Calculated properties

When CaAu<sub>2</sub>S<sub>2</sub> (space group I4<sub>1</sub>/amd, tetragonal) is calculated with r2SCAN meta-GGA, the wavenumber of the highest-lying longitudinal polar phonon is 378 cm^-1.